First-principles data

inverse weberite MnVF5·2H2O | r²SCAN+U | energy above the ground-state hull 0.0 meV per atom | ρ_calc 2.86 g cm⁻³
SrAl3CmO7 in Cmm2, #35 | r²SCAN | NN Al–O separation 1.73 Å | Cm–O nearest-neighbor distance 2.33 Å | NN Sr–O separation 2.55 Å